Simulation summary

DFT (r2SCAN) run on CaMg2Bi2 in P-3m1 finished: volume of the conventional unit cell (5 atoms) = 151.5 Å³, volume per atom = 30.30 Å³
DFT (r2SCAN) run on CoSb2O6 in P42/mnm finished: volume of the conventional unit cell = 202.7 Å³, number of atoms in the cell = 18
DFT-LDA run on YAl4GaN6 in P3m1 finished: volume of the conventional unit cell (12 atoms) = 137.4 Å³
DFT-LDA run on α-SnS in Pnma finished: volume of the conventional unit cell = 182.4 Å³, number of atoms in the cell = 8, volume per atom = 22.80 Å³
vdW-DF-cx run on NiO in Fm-3m finished: volume of the conventional unit cell = 70.80 Å³, number of formula units Z = 4
PET-MAD-S 1.6 (machine-learned potential) run on Cu3AsS4 in P-43m finished: volume of the conventional unit cell (8 atoms) = 145.6 Å³
MACE-MPA-0 (machine-learned potential) run on Mn3O4 in I41/amd (remark: not the ground state) finished: volume of the conventional unit cell (28 atoms) = 335.4 Å³
HSE06+D3 run on UW2Se6 in Cm finished: volume of the conventional unit cell = 378.4 Å³, number of formula units Z = 2
hybrid DFT (HSE06) run on KAuC2 in C2/m finished: volume of the conventional unit cell (Z = 2) = 194.9 Å³, volume per atom = 24.36 Å³
rVV10 run on C12H4I4Se2S4 in P-1 finished: volume of the conventional unit cell (Z = 1) = 462.1 Å³
SevenNet-0 (machine-learned potential) run on InGa3Al2As6 in P3m1 finished: volume of the conventional unit cell (Z = 1) = 295.8 Å³
PET-OMat-S (machine-learned potential) run on Zr4Nb4Mo in I4/mmm finished: volume of the conventional unit cell = 359.8 Å³, number of atoms in the cell = 18, volume per atom = 19.99 Å³
DFT (r2SCAN) run on ErCuGe in P63mc finished: volume of the conventional unit cell (6 atoms) = 109.0 Å³, volume per atom = 18.17 Å³
r2SCANh run on chalcopyrite zinc germanium phosphide finished: volume of the conventional unit cell (Z = 4) = 317.6 Å³
DFT (r2SCAN) run on hexagonal Sc3In finished: volume of the conventional unit cell = 185.1 Å³, number of atoms in the cell = 8
PBE+D3(BJ) run on titanium tetrabromide (TiBr4) in C2/c finished: volume of the conventional unit cell (Z = 4) = 580.9 Å³